Simulation summary

compound & symmetry & system & theory & result \\
\hline
Ta$_2$NbC$_2$Si & I4mm & - & MACE-MPA-0 (machine-learned potential) & bulk modulus B$_0$ 216 GPa \\
copper gallium aluminum selenide (Cu$_3$GaAl$_2$Se$_6$) & C2 & negative charge carriers (e⁻) & HSE06 + spin-orbit coupling & thermoelectric power (TEP) at 600 K with doping of 1e+18 per cubic centimetre -348 uV/K; thermoelectric power (TEP) at 600 K with doping of 1e+19 per cubic centimetre -166 uV/K; thermoelectric power (TEP) at 600 K with doping of 1e+20 per cubic centimetre -50 uV/K \\
RaCrAsO & P4/nmm & - & r²SCAN+rVV10 & total magnetic moment per atom 0.89 Bohr magnetons per atom \\
Ca$_2$TeI$_2$ & R-3m & lattice parameters set to Sr$_2$TeI$_2$ values & optB88-vdW & frequency of the lowest Γ-point optical mode (negative values denote imaginary frequencies) 40.34 cm^-1 \\
Sr2HgI4 & R-3m & - & vdW-DF2 & frequency of the lowest Γ-point optical mode (negative values denote imaginary frequencies) 14.66 cm^-1 \\
cobalt silicide (Co$_3$Si$_4$) & Pnma & - & r²SCAN & plasma energy ħω_p 3.07 eV; root-mean-square Fermi velocity 5.52 ×10⁵ m/s; product of resistivity and mean free path 29.2 ×10⁻¹⁶ Ω m²; ħω_p,min 1.88 eV; plasma frequency along the direction where it is highest 4.22 eV; ρ × λ (best axis) 15.4 ×10⁻¹⁶ Ω m² \\
K$_2$TlAsBr$_6$ & R3 & - & GGA-PBEsol & elastic stiffness c13 14.23 GPa; elastic stiffness c33 16.81 GPa; elastic stiffness c44 9.62 GPa; polycrystalline Poisson's ratio ν (Hill average) 0.350; longitudinal acoustic velocity (polycrystalline average) 2.487 km s⁻¹; v$_t$ (polycrystal) 1.195 km s⁻¹ \\
FeTi4(PO4)6 & C2 & - & HSE & highest Fe on-site moment magnitude within atom-centered spheres 3.56 μ_B \\